Calculations on the (0001) LaPdSbO6 surface in P-31c, no. 163 (terminated by a half-occupied layer of La, with 3 O beneath, from the bulk band edges) with hybrid DFT (HSE06) yield an E_vac − E_VBM of 5.45 eV.
With r2SCAN+rVV10, we obtain for the (11-2) surface of Y2C3Te in C2/m an E_vac − E_VBM of 4.14 eV.
With DFT (r2SCAN), we obtain for the (021) surface of YTiTaO6 in P2/m an E_vac − E_VBM of 7.42 eV.
With DFT (r2SCAN), we obtain for the (110) surface of chalcopyrite CuAlSe2 in I-42d an E_vac − E_VBM of 5.48 eV.
Calculations on a nanosheet of SnPt2O6 in C2/m, no. 12 (2 layers thick) with HSE06+D3 yield an E_vac − E_VBM of 8.30 eV.
With DFT (r2SCAN), we obtain for the (21-1) ScTi(BO3)2 surface in P21/c, no. 14 an E_vac − E_VBM of 4.07 eV.
With DFT (r2SCAN), we obtain for the (121) Ca3GeO surface in Pnma, no. 62 (terminated by 4 Ca, with Ca beneath, from the bulk band edges) (remark: The ionisation energy lies outside the usual range, so it may be wrong) an E_vac − E_VBM of 1.69 eV.
With r2SCAN+rVV10, we obtain for the (10-1) surface of Tm(OH)2Cl in P21/m (ending in Cl (out of OCl) over Tm, O (out of OCl) and H, from the bulk band edges) (remark: 4f levels left out) an E_vac − E_VBM of 8.87 eV.
With r2SCAN+rVV10, we obtain for the (20-1) ordered SiSe0.5S1.5 surface in Cm, no. 8 (S-terminated, with S and 2 Si beneath, from the bulk band edges) an E_vac − E_VBM of 6.36 eV.
Calculations on the (100) Sr2InAlS5 surface in Cmc21, no. 36 (Sr2InAlS5-terminated, with Sr2InAlS5 beneath, from the bulk band edges) with hybrid DFT (HSE06) yield an E_vac − E_VBM of 5.93 eV.
Calculations on the (100) Sr2ZnWO6 surface in I4/m, no. 87 (slab thickness = 11.1 Å) with hybrid DFT (HSE06) yield an E_vac − E_VBM of 6.57 eV.
Calculations on the (201) In2GeSe4 surface in C2/m, no. 12 (Se-terminated, with Se and In beneath, from the bulk band edges) with hybrid DFT (HSE06) yield an E_vac − E_VBM of 5.14 eV.
With r2SCAN+rVV10, we obtain for the (0001) KZnAs surface in P-6m2, no. 187 an E_vac − E_VBM of 1.03 eV.
With hybrid DFT (HSE06), we obtain for the (110) ZrGe2O6 surface in C2/c, no. 15 (O-terminated, with O and Zr beneath, from the bulk band edges) an E_vac − E_VBM of 8.39 eV.
With hybrid DFT (HSE06), we obtain for the (11-1) LaMoO4F surface in C2/m, no. 12 (O-terminated, with MoO and O beneath, from the bulk band edges) an E_vac − E_VBM of 10.09 eV.
With DFT (r2SCAN), we obtain for the (10-1) surface of α-LaS2 in P21/c (ending in La over S, from the bulk band edges) an E_vac − E_VBM of 4.65 eV.